orthorhombic strontium hafnium oxide [Pnma] / DFT-HSE06 / volume of the unit cell 273.0 Å³ / number of formula units Z 4